DFT results

According to r2SCAN+rVV10 with HSE06 band edges, the point defect V_H in C9H21P (space group P-1) (2i site at (0.21, 0.45, 0.49), in equilibrium with the host's decomposition products) has a formation energy (EF = Eg/2) of 1.50 eV.

According to r2SCAN+rVV10 with HSE06 band edges, the point defect K_Dy in DyKS2 (space group R-3m) (at the chemical potential limit most favorable to the defect) (remark: further charges may be stable) has a formation energy (EF = Eg/2) of 0.79 eV.

At the r2SCAN with HSE06 band edges level, the point defect H_i in MgBi2O5 (space group Pbca) (equilibrated with the crystal's decomposition phases) (remark: further charges may be stable) shows a formation energy (EF = Eg/2) of -0.11 eV.

At the r2SCAN with HSE06 band edges level, the point defect Sr_i in SrGeO3 (strontium metagermanate) (space group P-1) (at the chemical potential limit most favorable to the defect) (remark: further charges may be stable) shows a formation energy (EF = Eg/2) of 2.02 eV.

According to r2SCAN with HSE06 band edges, the point defect Ga_Sn in cubic tin(IV) oxide (space group Pa-3) (at the chemical potential limit most favorable to the defect) has a formation energy (EF = Eg/2) of 2.14 eV.

At the r2SCAN+rVV10 with HSE06 band edges level, the point defect V_Cu in CdCu2GeTeSe3 (space group Cm) (at the chemical potential limit most favorable to the defect) shows a formation energy (EF = Eg/2) of 0.12 eV.

At the r2SCAN with HSE06 band edges level, the point defect C_O in V3IrO9 (space group C2/c) (8f site at (0.1, 0.39, 0.91), most favorable growth conditions for the defect) (remark: further charges may be stable) shows a formation energy (EF = Eg/2) of 5.52 eV.

According to r2SCAN with HSE06 band edges, the point defect O_i in ordered Mg0.25Zn0.75O (space group Pmn21) (at the chemical potential limit most favorable to the defect) has a formation energy (EF = Eg/2) of 2.83 eV.

At the r2SCAN with HSE06 band edges level, the point defect N_Ga in ordered In0.25Ga0.75N (space group P-43m) (equilibrated with the crystal's decomposition phases) shows a formation energy (EF = Eg/2) of 6.54 eV.

At the r2SCAN with HSE06 band edges level, the point defect Ho_Ca in V2ZrCaO8 (space group I-4m2) (at the chemical potential limit most favorable to the defect) (remark: further charges may be stable) shows a formation energy (EF = Eg/2) of -1.03 eV.

At the r2SCAN with HSE06 band edges level, Zr on Dy's site in Dy2ZnS4 (space group Pnma) (site 4a at 0 0 0, in the growth that favours it most) shows a formation energy (EF = Eg/2) of -0.11 eV.

According to r2SCAN+rVV10 with HSE06 band edges, F on Se's site in BaAg2GeSe4 (space group I222) (in the growth that favours it most) has a formation energy (EF = Eg/2) of 1.57 eV.

At the r2SCAN with HSE06 band edges level, the point defect V_O in KAuI4O12 (space group C2) (Wyckoff position 4c at (0.03, 0.43, 0.2), chemical potentials set by the host's decomposition phases) (remark: further charges may be stable) shows a formation energy (EF = Eg/2) of 1.33 eV.

According to r2SCAN with HSE06 band edges, the point defect F_O in MoO3 (molybdic anhydride) (space group Pna21) (4a site (0.25, 0.27, 0.04), most favorable growth conditions for the defect) (remark: further charges may be stable) has a formation energy (EF = Eg/2) of -0.95 eV.

At the r2SCAN+rVV10 with HSE06 band edges level, the point defect Se_Si in SiAs4Se8 (space group F-43m) (at the chemical potential limit most favorable to the defect) shows a formation energy (EF = Eg/2) of 0.51 eV.

At the r2SCAN with HSE06 band edges level, the point defect V_O in ZrPdBi2O6 (space group C2) (Wyckoff position 4c at (0.09, 0.2, 0.3), growth conditions giving the defect its lowest formation energy) (remark: further charges may be stable) shows a formation energy (EF = Eg/2) of 1.45 eV.

At the r2SCAN with HSE06 band edges level, the point defect Al_Mg in MgTa2O6 (magnesium ditantalate) (space group Pbcn) (at the chemical potential limit most favorable to the defect) (remark: further charges may be stable) shows a formation energy (EF = Eg/2) of -1.21 eV.

At the r2SCAN with HSE06 band edges level, Bi on Si's site in diamond cubic Si (space group Fd-3m) (in the growth that favours it most) (remark: further charges may be stable) shows a formation energy (EF = Eg/2) of 1.48 eV.

According to r2SCAN with HSE06 band edges, the point defect V_Ge in AlTlGeS3 (space group P21/m) (at the chemical potential limit most favorable to the defect) has a formation energy (EF = Eg/2) of -0.26 eV.

At the r2SCAN+rVV10 with HSE06 band edges level, the point defect N_Te in Sb2TeSe2 (space group R3m) (at the chemical potential limit most favorable to the defect) shows a formation energy (EF = Eg/2) of 2.52 eV.

At the r2SCAN with HSE06 band edges level, the point defect H_i in CdCu2SiTe2S2 (space group Fmm2) (at the chemical potential limit most favorable to the defect) shows a formation energy (EF = Eg/2) of 1.71 eV.

According to r2SCAN+rVV10 with HSE06 band edges, Br on S's site in AsS2 (space group P21) (site 2a at 0.32 0.51 0.44, in the growth that favours it most) has a formation energy (EF = Eg/2) of 1.43 eV.

According to r2SCAN+rVV10 with HSE06 band edges, the point defect H_i in BaSb2Se4 (space group P21/c) (at the chemical potential limit most favorable to the defect) has a formation energy (EF = Eg/2) of 1.35 eV.

At the r2SCAN with HSE06 band edges level, interstitial Zr in La2Zr2O7 (space group C2/m) (in the growth that favours it most) (remark: further charges may be stable) shows a formation energy (EF = Eg/2) of -1.45 eV.

At the r2SCAN with HSE06 band edges level, the point defect Pm_Ca in Ca2Sb2O7 (calcium pyroantimonate) (space group Imma) (Wyckoff position 4c at (0.25, 0.25, 0.25), growth conditions giving the defect its lowest formation energy) shows a formation energy (EF = Eg/2) of -1.17 eV.

At the r2SCAN with HSE06 band edges level, the point defect V_O in M'-yttrium orthotantalate (space group P2/c) (Wyckoff position 4g (0.27, 0.44, 0.99), chemical potential limit giving the lowest defect formation energy) shows a formation energy (EF = Eg/2) of -0.12 eV.

At the r2SCAN with HSE06 band edges level, the point defect O_As in Na8GeAs4 (space group Fd-3m) (at the chemical potential limit most favorable to the defect) shows a formation energy (EF = Eg/2) of 1.12 eV.

At the r2SCAN with HSE06 band edges level, the point defect Li_Mg in Mg2AsN3 (space group Cmc21) (equilibrated with the crystal's decomposition phases) (remark: further charges may be stable) shows a formation energy (EF = Eg/2) of 1.57 eV.

According to r2SCAN with HSE06 band edges, the point defect V_O in SnHf3O8 (space group P2) (at (0.23, 0.92, 0.33), Wyckoff 2e, for the growth condition that minimizes the defect's E_f) (remark: further charges may be stable) has a formation energy (EF = Eg/2) of 1.87 eV.

According to r2SCAN with HSE06 band edges, the point defect V_Sn in ilmenite-type zinc tin trioxide (space group R-3) (at the chemical potential limit most favorable to the defect) (remark: further charges may be stable) has a formation energy (EF = Eg/2) of 6.17 eV.

According to r2SCAN with HSE06 band edges, the point defect F_O in Bi2Ti4O11 (bismuth tetratitanate) (space group C2/c) (8f site at (0.18, 0.26, 0.72), most favorable growth conditions for the defect) (remark: further charges may be stable) has a formation energy (EF = Eg/2) of -0.45 eV.

According to r2SCAN with HSE06 band edges, the point defect C_O in kieserite (MgSO4·H2O) (8f site at (0.03, 0.3, 0.1), most favorable growth conditions for the defect) has a formation energy (EF = Eg/2) of 5.12 eV.